First-principles data

1. Y5Ru2O12 in C2/m, at 600 K: DFT-r2SCAN upper cut-off frequency enclosing 50% of the integrated spectral thermal conductivity κ(ω) 70 cm-1, upper cut-off frequency enclosing 90% of the integrated spectral thermal conductivity κ(ω) 211 cm-1
2. tetragonal ZnAg2Pt5 in I4/mmm: DFT-r2SCAN reflectivity (450 nm) 65 %, reflectivity (550 nm) 66 %, reflectivity (633 nm) 68 %, reflectivity (650 nm) 69 %
3. zinc-blende AlAs in F-43m, O on As's site next to Si on Al's site: DFT-HSE06 E_bind (Fermi energy at the valence band edge, positive = bound) -0.73 eV, E_bind (Fermi energy at mid-gap, positive = bound) 0.37 eV, E_bind (Fermi energy at the conduction band edge, positive = bound) 1.14 eV, E_bind (neutral defects, positive = bound) 1.79 eV
4. Si4GeSn3 in P3m1, +0.8% biaxial strain in the (0001) plane: DFT-PBEsol volume 26 A^3/atom
5. Li3CaP2 in Immm: DFT-HSE06 computed direct band gap 1.81 eV, computed E_g (with SOC) 1.53 eV
6. pyrite-type MnSe2 in Pa-3: DFT-r2SCAN E_form -0.6 eV atom⁻¹ [measured: formation enthalpy -0.6236 eV/atom (single crystal, 298.15 K, recalculated from 630-760 K with estimated heat capacity, emf)]
7. AgGaGeS4 in I-4, Sr on Ag's site: r2SCAN with HSE06 band edges (-/3-) charge transition level above the VBM 2.95 eV, (-/3-) charge transition level below the CBM 0.12 eV
8. tetragonal Cu2TeI4 in I4/m: r2SCAN + spin-orbit coupling valence-band spin splitting 0.00 meV, linear spin-splitting coefficient for holes 0.00 eV Å, conduction band spin-splitting energy 0.00 meV, k-linear conduction-band spin-splitting coefficient 0.00 eV Å
9. interface between Mg3Be and a-HfSiO4: DFT-r2SCAN (remark: a learned potential made the glass) metal work function after separation from the dielectric 3.455 eV
10. monoclinic MnSb2F8 in C2/m: DFT-HSE06 computed electronic band gap 5.2 eV
11. rhombohedral ZrSi7C3Ge5 in R3m: PET-MAD-S 1.6 (machine-learned potential) elastic tensor component C11 154.8 GPa, elastic tensor component C12 69.33 GPa, elastic tensor component C13 59.70 GPa, elastic tensor component C33 225.3 GPa, elastic tensor component C44 -70.05 GPa
12. orthorhombic AlBa3 in Cmcm: DFT-r2SCAN volume 51 A^3/atom
13. orthorhombic Pa2OBr8 in Immm: r2SCAN+rVV10 Br 4p orbital occupancy per atom 5.1, centre of gravity of the occupied Br 4p states with respect to the top of the valence band -1.27 eV
14. triclinic Mo3V3Ti in P-1: DFT-r2SCAN E_form -0.1 eV atom⁻¹
15. cubic PuAcRb2O6 in Fm-3m: DFT-r2SCAN energy above the convex hull 0.0 meV atom⁻¹, cohesive energy of the solid 5.21 eV atom⁻¹, crystal density 6.84 g/cc, formation energy with SOC -2.740 eV atom⁻¹
16. tetragonal Zn2Au3Cu3Y8 in I4/mmm: BEEF-vdW (remark: doubtful: it includes the strain energy of another functional's geometry) E_form -0.5 eV atom⁻¹